[r2SCAN+rVV10] amorphous CH (atomic ratio C:H = 74:26, ρ = 1.792 g/cm³) (remark: a learned potential made the glass): harmonic cV at 500 K = 1.51 J/g·K, harmonic cV at 600 K = 1.72 J/g·K
[PET-OMAD-S (machine-learned potential)] Al3Ga4As3Sb4 (space group R3m, rhombohedral), at the lattice parameters of Ga4Al3P3Sb4: frequency of the lowest Γ-point optical mode (negative values denote imaginary frequencies) = 27.76 cm^-1
[r2SCAN+rVV10] PtCeSb (space group F-43m, cubic): per-atom electron population of the occupied Ce(5d) states = 2.3, barycentre of the filled part of the Ce 5d band referenced to the valence band edge Ev = -3.06 eV, per-atom electron population of the occupied Ce(4f) states = 1.1, barycentre of the filled part of the Ce 4f band referenced to the valence band edge Ev = -0.46 eV, per-atom electron population of the occupied Pt(5d) states = 8.9, barycentre of the filled part of the Pt 5d band referenced to the valence band edge Ev = -3.74 eV
[r²SCAN] Cu2Pd13 (space group P-1, triclinic): second-order elastic constant C24 = 0.4 GPa, second-order elastic constant C25 = -2.3 GPa, second-order elastic constant C26 = 0.1 GPa, second-order elastic constant C34 = 1.0 GPa, second-order elastic constant C35 = -1.5 GPa, second-order elastic constant C36 = 20.7 GPa
[r²SCAN] Bi3InPd12 (space group P4/mmm, tetragonal): average volume per atom = 16.9 A^3/atom
[r2SCAN+U] TiV3O8 (space group Cc): m(Ti) = 0.04 μB
[r2SCAN+U] CoNiAsO6 (space group P-31c, trigonal): Vzz(O) = -8.65 ×10²¹ V/m², oxygen electric field gradient (EFG) asymmetry parameter = 0.42, O NQCC (absolute value) = 5.35 MHz, position of the highest-frequency peak in the oxygen NQR spectrum = 1.55 MHz
[HSE06 + spin-orbit coupling] ordered CdTe0.5S0.5 (space group P-4m2, tetragonal): Seebeck coefficient S of the undoped material at 600 K = -612 uV/K, Seebeck coefficient S of the undoped material at 900 K = -426 uV/K
[HSE06] Nb3Pd2 (space group I4/mmm), (101) surface, 8.3 Å film: theoretical band gap = 0.00 eV
[r²SCAN] Ga solute in Ru: SFE change per unit solute content = -36.799 mJ/m² per at.%, stacking fault energy (SFE) of the pure host = 702.062 mJ/m², solute relaxation volume = 0.881 Å³
[r²SCAN] Sm2MgIrO6 (space group P21/c): vibrational Helmholtz free energy at 50 K = 62 meV atom⁻¹, vibrational Helmholtz free energy at 100 K = 60 meV atom⁻¹, vibrational Helmholtz free energy at 200 K = 51 meV atom⁻¹, vibrational Helmholtz free energy at 298 K = 33 meV atom⁻¹, vibrational Helmholtz free energy at 600 K = -57 meV atom⁻¹, vibrational Helmholtz free energy at 1000 K = -232 meV atom⁻¹
[GW (G₀W₀@PBEsol)] CsCl-type cobalt aluminide, sheared by +1.2% between the [110] and [001] axes: theoretical band gap = 0.00 eV; vs expt.: unstrained CoAl (Pm-3m): band gap 0 eV (metallic, no gap)